Formula; Symmetry; Functional; Result
Cd2SeS; P-4m2; DFT (PBEsol); "cell volume V (4 atoms) 105.9 Å³; volume per atom 26.47 Å³"
CaZrO3; I4/mcm, No. 140; MACE-MPA-0 (machine-learned potential); cell volume V (20 atoms) 273.7 Å³
Rb2CuF4; Cmce, No. 64; r2SCAN meta-GGA; "cell volume V 477.7 Å³; number of formula units Z 4"
HfSi7C8; P3m1, No. 156; DFT-LDA; "cell volume V (16 atoms) 172.8 Å³; volume per atom 10.80 Å³"
ordered AlSb0.5As0.5; P-4m2, No. 115; PBE+D3; cell volume V (4 atoms) 105.2 Å³
Zr3V3Au2; R32, No. 155; r²SCAN+D3(BJ); "cell volume V (hexagonal axes) 414.4 Å³; number of atoms in the cell 24"
YGeNO2; Imma, No. 74; MACE-MPA-0 (machine-learned potential); cell volume V (Z = 4) 221.8 Å³
AgNi2Al; F-43m, No. 216; optB88-vdW; "cell volume V 210.6 Å³; number of atoms in the cell 16; volume per atom 13.16 Å³"
FeRu2B; P63/mmc; r2SCAN meta-GGA; "cell volume V 93.44 Å³; number of formula units Z 2; volume per atom 11.68 Å³"
Al4O5; P21/c, No. 14; r2SCAN meta-GGA; cell volume V (Z = 8) 707.8 Å³
Ce2Mn2SiGe; P4mm, No. 99; PET-OMat-S (machine-learned potential); "cell volume V 114.3 Å³; number of formula units Z 1"
AlNp6O12; R-3; r2SCAN meta-GGA; "cell volume V (hexagonal axes) 806.0 Å³; number of atoms in the cell 57"
Ti3In; Pm-3m, No. 221; DFT-LDA; "cell volume V 67.46 Å³; number of atoms in the cell 4; volume per atom 16.87 Å³"
Fe2PtPd3Ni6; Pmm2, No. 25; SCAN; cell volume V (Z = 1) 146.2 Å³
AuPd2In; I4/mmm, No. 139; r2SCAN meta-GGA; "cell volume V 133.3 Å³; number of formula units Z 2"
Ca2RuH6; Fm-3m, No. 225; DFT (PBE); cell volume V (36 atoms) 375.8 Å³
CuSiAsSe; R3m, No. 160; r2SCAN meta-GGA; cell volume V (hexagonal axes, Z = 3) 247.9 Å³
Na7Cu2Cl11; P-1; r2SCAN meta-GGA; cell volume V (Z = 1) 483.8 Å³
Ca5Pt2Sn; I4/mcm, No. 140; HSE06 hybrid DFT; "cell volume V 897.1 Å³; number of atoms in the cell 32; volume per atom 28.04 Å³"
KClF2; R-3m, No. 166; DFT-LDA; "cell volume V (hexagonal axes) 251.5 Å³; number of formula units Z 3"
Cd6S3Se2Te; P31m, No. 157; PET-OMAD-S (machine-learned potential); cell volume V (12 atoms) 327.7 Å³
In2GaAs2Sb; P3m1; DFT-LDA; "cell volume V 168.5 Å³; number of formula units Z 1; volume per atom 28.08 Å³"
MgHfZr; I4mm, No. 107; r2SCAN meta-GGA; "cell volume V 138.1 Å³; number of formula units Z 2"
Y5P4S; I4/m, No. 87; r2SCAN meta-GGA; cell volume V (Z = 2) 451.2 Å³
B2 CoSi; -; AM05; "cell volume V 20.82 Å³; number of atoms in the cell 2; volume per atom 10.41 Å³"
1T-SnSe2; P-3m1, No. 164; HSE06+D3; "cell volume V 73.95 Å³; number of formula units Z 1; volume per atom 24.65 Å³"
Fe2Co; P-3m1; HSE06 hybrid DFT; cell volume V (3 atoms) 35.93 Å³
GeSiO4; C2, No. 5; rigid-ion Morse (force field); "cell volume V 423.1 Å³; number of formula units Z 4"
ordered Mg0.5Zn0.5Te; P3m1, No. 156; r2SCAN meta-GGA; "cell volume V 248.6 Å³; number of atoms in the cell 8"
C40 TaSi2; P6222, No. 180; r2SCAN meta-GGA; cell volume V (Z = 3) 129.6 Å³
TaVMoIr; F-43m, No. 216; vdW-DF2; "cell volume V 262.2 Å³; number of atoms in the cell 16"
Co2MoSi3; P-4m2, No. 115; r2SCAN meta-GGA; "cell volume V 80.06 Å³; number of formula units Z 1"